Calculated properties

- tetragonal Mg1 Pd14 Zn1 (P4/mmm, no. 123): r2SCAN Zn NQCC (absolute value) 0.554 MHz, highest nuclear quadrupole resonance frequency of zinc 0.166 MHz
- orthorhombic Cu5 Rh1 (Cmmm, no. 65): r2SCAN unit-cell parameter a 3.693 angstrom, unit-cell parameter b 10.68 angstrom, c 3.623 angstrom, density ρ 9.780 g/cm3, mean nearest-neighbour distance 2.519 angstrom, smallest interatomic separation 2.498 angstrom
- tetragonal Pb<sub>2</sub>ZrTiO<sub>6</sub> (110) [perovskite (100)] on top of cubic InP (100): r²SCAN+rVV10 interface separation energy 1.21 J m⁻², minimum interfacial distance 2.12 angstrom, interface dipole -0.347 eV
- Sr4La2Bi3O2 (I4/mmm): r²SCAN+rVV10 V<sub>zz</sub> at the Sr nucleus 4.71 ×10²¹ V/m², asymmetry parameter of the electric field gradient at Sr 0.96, Sr NQCC (absolute value) 34.8 MHz, highest nuclear quadrupole resonance frequency of strontium 5.33 MHz, V<sub>zz</sub> at the La nucleus -17.2 ×10²¹ V/m², asymmetry parameter of the electric field gradient at La 0.00
- Ti4GeC2 (Cmcm): r2SCAN ⟨V<sub>Bader</sub>⟩(Ti) 10.0 Å^3, ⟨V<sub>Bader</sub>⟩(Ge) 22.9 Å^3, ⟨V<sub>Bader</sub>⟩(C) 13.8 Å^3
- (11-20) rhombohedral Al2 Ir1 La1 surface (R3m, no. 160), 8.7 Å slab: vdW-DF3-opt2 work function φ 3.93 eV
- monoclinic NH<sub>4</sub>CH<sub>2</sub>NS<sub>2</sub> (Cc, no. 9): r²SCAN+rVV10 energy above the convex hull 35 meV per atom, cohesive energy 3.67 eV/atom, density ρ 1.50 g/cm3
- rhombohedral Ca1 I6 Mn1 Rb2 (R-3, no. 148): r²SCAN+U+rVV10 abs(m<sub>spin</sub>) on Mn (SOC) 4.63 μB
- triclinic O13 P4 Sr3 (P-1, no. 2): HSE06 electronic part of the relative permittivity (ε<sub>el</sub>) 2.57, RI 1.60, birefringence magnitude 0.023, below-gap reflectance 0.053, electronic contribution to the polarizability 22.1 Å³ per formula unit
- rhombohedral In2 Sn1 (R-3m, no. 166): r2SCAN D(E<sub>F</sub>) with spin-orbit interaction 0.39 per eV per atom
- tetragonal Mo1 Ni4 Pt3 (I4/mmm, no. 139): r2SCAN hyperbolic window width 0.00 eV, avg. Im ε<sub>inter</sub> for λ from 800 to 2500 nm 82
- rhombohedral Ag6 Al3 Ca2 (R-3c, no. 167): r2SCAN volume-normalized absorption cross section of a small nanosphere in water (400–700 nm) 22 μm²/μm³, volume-normalized absorption cross section of a small nanosphere in water (700–1350 nm) 4.0 μm²/μm³
- monoclinic Fe3 Ge2 O8 (C2/m, no. 12): r²SCAN+U total magnetic moment per atom 0.00 μB/atom
- monoclinic Ba1 Pd2 Sn2 (C2/m, no. 12), uniaxial strain ε = +1.6% along [100]: MACE-MPA-0 (machine-learned potential) E<sub>strained</sub> − E<sub>unstrained</sub> 0.989 meV per atom, axial stress under uniaxial loading (tensile positive) 0.744 GPa
- orthorhombic Mn1 Pd2 Sc3 (Pmmm, no. 47): r2SCAN total magnetic moment per atom 0.52 μB/atom
- LiUO2(AsO4)·4H2O (P4/n): r²SCAN+rVV10 shifted to the HSE06 gap n<sub>∞</sub> 1.61, electronic part of the relative permittivity (ε<sub>el</sub>) 2.60, refractive index at 589 nm 1.63, Δn (long-wavelength limit) 0.091, Δn(589 nm) 0.090, constringence 53
- orthorhombic Ge1 P1 Pt6 Sr2 (Pmmn, no. 59): r2SCAN nearest-neighbour bond length d(Pt–P) 2.33 angstrom, nearest-neighbour bond length d(Pt–Ge) 2.50 angstrom, nearest-neighbour bond length d(Sr–Pt) 3.09 angstrom
- orthorhombic Np1 Se4 Sr2 (Pbam, no. 55): r²SCAN+rVV10 total magnetic moment per atom 0.00 μB/atom
- Al2Th4N3 (P-3m1): PBEsol formation energy per atom -1.05 eV/atom
- (105) tetragonal Au1 Fe5 Pt4 surface (P4/mmm, no. 123): r2SCAN work function φ 4.87 eV
- SrMnS2 (P21/c): r2SCAN (remark: has imaginary modes; without LO-TO splitting) top zone-centre optical mode 385 cm⁻¹
- Ti2TaNb8 (C2/m): r2SCAN unscreened plasma frequency 4.46 eV, Fermi-surface rms average of v<sub>F</sub> 3.12 ×10⁵ m/s, resistivity–mean free path product (ρλ) 8.57 ×10⁻¹⁶ Ω m², smallest intraband plasma frequency 4.33 eV, ħω_p (max) 4.56 eV, resistivity × MFP along the best axis 8.40 ×10⁻¹⁶ Ω m²
- AlAs/AlAs0.75Sb0.25 on AlAs0.75Sb0.25(001): HSE06 + SOC CBO (AlAs<sub>0.75</sub>Sb<sub>0.25</sub> relative to AlAs) 0.113 eV, VBO (AlAs relative to AlAs<sub>0.75</sub>Sb<sub>0.25</sub>) -0.286 eV, theoretical energy gap of AlAs 1.79 eV, theoretical energy gap of AlAs<sub>0.75</sub>Sb<sub>0.25</sub> 1.62 eV
- cubic Li1 S8 Sc5 (F-43m, no. 216): r2SCAN nearest-neighbour bond length d(Li–S) 2.45 angstrom, nearest-neighbour bond length d(Sc–S) 2.46 angstrom
- cubic Ba2 Er1 O6 Ru1 (Fm-3m, no. 225): r2SCAN Ba 5p orbital occupancy per atom 5.9, Ba 5p-band center vs. VBM (occupied states) -11.30 eV, Er 5d orbital occupancy per atom 1.4, Er 5d-band center vs. VBM (occupied states) -3.27 eV, Ru 4d orbital occupancy per atom 5.5, Ru 4d-band center vs. VBM (occupied states) -4.21 eV
- tetragonal Ba1 N1 O2 Ta1 (P4mm, no. 99): r2SCAN m<sub>e</sub>* in the ab plane 0.37 m_e, electron mass parallel to the c-axis 5.7 m_e
- orthorhombic Ga2 In1 N3 (Cmc2<sub>1</sub>, no. 36): r2SCAN valence-band separation E<sub>v1</sub> − E<sub>v2</sub> 0.00 eV
- cubic Al1 Mn1 (Pm-3m, no. 221), +0.8% biaxial strain parallel to (110): LDA lowest optical phonon frequency at Γ (imaginary shown as negative) 337.2 cm⁻¹
- Sr3GaO2 (Pmmn): r2SCAN formation energy per atom -2.10 eV/atom
- junction between NaTaO<sub>3</sub> and PbZr<sub>x</sub>Ge<sub>1−x</sub>O<sub>3</sub> (x = 0.25), strained to SrTiO<sub>3</sub> (001): a dielectric-dependent hybrid + SOC VBO (NaTaO<sub>3</sub> relative to PbZr<sub>0.25</sub>Ge<sub>0.75</sub>O<sub>3</sub>) -1.01 eV, theoretical energy gap of NaTaO<sub>3</sub> 4.45 eV, theoretical energy gap of PbZr<sub>0.25</sub>Ge<sub>0.75</sub>O<sub>3</sub> 3.25 eV
- rutile GeO<sub>2</sub> (P4<sub>2</sub>/mnm, no. 136): r²SCAN+rVV10 formation energy per atom -1.90 eV/atom; vs experiment: formation enthalpy -138.66 kcal/mol, or -2.0043 eV/atom (tetragonal, 298 K, fluorine bomb calorimetry)
- orthorhombic Ge1 La1 N1 Ru2 (Cmcm, no. 63): r2SCAN Δ<sub>SC</sub> 0.050 meV, London length λ<sub>L</sub> 68 nm, superconducting coherence length 1200 nm, electronic specific heat coefficient γ including electron-phonon enhancement 7.6 mJ/(K² mol of formula units), sum of the spin-up and spin-down DOS at the Fermi energy 0.47 per eV per atom, free-carrier plasma frequency 3.4 eV